[DFT (r2SCAN)] Cu3GaSr2 (#69): interband imaginary permittivity ε″ at 3 eV = 5.6, interband imaginary permittivity ε″ at 5 eV = 2.7
[DFT (r2SCAN)] As4Hf2ScZr (#10): interband imaginary permittivity ε″ at 0.5 eV = 31, interband imaginary permittivity ε″ at 0.75 eV = 12, interband imaginary permittivity ε″ at 1 eV = 8.8, interband imaginary permittivity ε″ at 1.25 eV = 7.8, interband imaginary permittivity ε″ at 1.5 eV = 7.2, interband imaginary permittivity ε″ at 2 eV = 9.0
[DFT (r2SCAN)] Ni4Rh5 (#139): interband imaginary permittivity ε″ at 3 eV = 16, interband imaginary permittivity ε″ at 5 eV = 4.9
[DFT (r2SCAN)] La3Mg2Ni4 (#12): interband imaginary permittivity ε″ at 3 eV = 14, interband imaginary permittivity ε″ at 5 eV = 4.5
[DFT (r2SCAN)] Ga5MnRh4 (#123): interband imaginary permittivity ε″ at 0.5 eV = 47, interband imaginary permittivity ε″ at 0.75 eV = 44, interband imaginary permittivity ε″ at 1 eV = 35, interband imaginary permittivity ε″ at 1.25 eV = 26, interband imaginary permittivity ε″ at 1.5 eV = 21, interband imaginary permittivity ε″ at 2 eV = 15
[DFT (r2SCAN)] Ir3InB2 (Pmma): interband imaginary permittivity ε″ at 3 eV = 13, interband imaginary permittivity ε″ at 5 eV = 12
[DFT (r2SCAN)] GaMoSc (#74): interband imaginary permittivity ε″ at 0.5 eV = 55, interband imaginary permittivity ε″ at 0.75 eV = 35, interband imaginary permittivity ε″ at 1 eV = 28, interband imaginary permittivity ε″ at 1.25 eV = 32, interband imaginary permittivity ε″ at 1.5 eV = 31, interband imaginary permittivity ε″ at 2 eV = 22
[DFT (r2SCAN)] AuNSc2Y (#123): interband imaginary permittivity ε″ at 0.5 eV = 32, interband imaginary permittivity ε″ at 0.75 eV = 23, interband imaginary permittivity ε″ at 1 eV = 16, interband imaginary permittivity ε″ at 1.25 eV = 14, interband imaginary permittivity ε″ at 1.5 eV = 13, interband imaginary permittivity ε″ at 2 eV = 12
[DFT (r2SCAN)] HfMo2 (#194): interband imaginary permittivity ε″ at 3 eV = 21, interband imaginary permittivity ε″ at 5 eV = 11
[DFT (r2SCAN)] P4Ru6Zr (#187): interband imaginary permittivity ε″ at 3 eV = 19, interband imaginary permittivity ε″ at 5 eV = 13
[DFT (r2SCAN)] AuLaPdSn (#187): interband imaginary permittivity ε″ at 3 eV = 11, interband imaginary permittivity ε″ at 5 eV = 8.3
[DFT (r2SCAN)] Ti6FeCo (I4/mmm): interband imaginary permittivity ε″ at 3 eV = 19, interband imaginary permittivity ε″ at 5 eV = 7.4
[DFT (r2SCAN)] Nd2Fe12P7 (P-6): interband imaginary permittivity ε″ at 3 eV = 12, interband imaginary permittivity ε″ at 5 eV = 8.4
[DFT (r2SCAN)] BCu2In2Pt4 (#139): interband imaginary permittivity ε″ at 0.5 eV = 31, interband imaginary permittivity ε″ at 0.75 eV = 34, interband imaginary permittivity ε″ at 1 eV = 24, interband imaginary permittivity ε″ at 1.25 eV = 15, interband imaginary permittivity ε″ at 1.5 eV = 12, interband imaginary permittivity ε″ at 2 eV = 15
[DFT (r2SCAN)] P2PuZn2 (#164): interband imaginary permittivity ε″ at 0.5 eV = 21, interband imaginary permittivity ε″ at 0.75 eV = 29, interband imaginary permittivity ε″ at 1 eV = 20, interband imaginary permittivity ε″ at 1.25 eV = 13, interband imaginary permittivity ε″ at 1.5 eV = 6.0, interband imaginary permittivity ε″ at 2 eV = 5.6
[DFT (r2SCAN)] AgInY (#187): interband imaginary permittivity ε″ at 0.5 eV = 11, interband imaginary permittivity ε″ at 0.75 eV = 14, interband imaginary permittivity ε″ at 1 eV = 24, interband imaginary permittivity ε″ at 1.25 eV = 22, interband imaginary permittivity ε″ at 1.5 eV = 19, interband imaginary permittivity ε″ at 2 eV = 15
[DFT (r2SCAN)] Ir3La2Rh (#166): interband imaginary permittivity ε″ at 0.5 eV = 83, interband imaginary permittivity ε″ at 0.75 eV = 67, interband imaginary permittivity ε″ at 1 eV = 53, interband imaginary permittivity ε″ at 1.25 eV = 63, interband imaginary permittivity ε″ at 1.5 eV = 55, interband imaginary permittivity ε″ at 2 eV = 26
[DFT (r2SCAN)] As2BaLiRh2 (#164): interband imaginary permittivity ε″ at 3 eV = 6.3, interband imaginary permittivity ε″ at 5 eV = 6.9
[DFT (r2SCAN)] Al2Au2Sn (#139): interband imaginary permittivity ε″ at 0.5 eV = 38, interband imaginary permittivity ε″ at 0.75 eV = 28, interband imaginary permittivity ε″ at 1 eV = 30, interband imaginary permittivity ε″ at 1.25 eV = 28, interband imaginary permittivity ε″ at 1.5 eV = 32, interband imaginary permittivity ε″ at 2 eV = 23
[DFT (r2SCAN)] Ca2NiCu (Amm2): interband imaginary permittivity ε″ at 3 eV = 8.6, interband imaginary permittivity ε″ at 5 eV = 3.0
[r2SCAN+rVV10] InMo3Se3 (#176): interband imaginary permittivity ε″ at 3 eV = 17, interband imaginary permittivity ε″ at 5 eV = 15
[DFT (r2SCAN)] Ir4LaY (#216): interband imaginary permittivity ε″ at 3 eV = 17, interband imaginary permittivity ε″ at 5 eV = 7.5
[DFT (r2SCAN)] As12Ru4Sr skutterudite: interband imaginary permittivity ε″ at 3 eV = 22, interband imaginary permittivity ε″ at 5 eV = 13
[DFT (r2SCAN)] Pd2Cu2Ag3 (Cmmm): interband imaginary permittivity ε″ at 0.5 eV = 63, interband imaginary permittivity ε″ at 0.75 eV = 26, interband imaginary permittivity ε″ at 1 eV = 18, interband imaginary permittivity ε″ at 1.25 eV = 18, interband imaginary permittivity ε″ at 1.5 eV = 18, interband imaginary permittivity ε″ at 2 eV = 13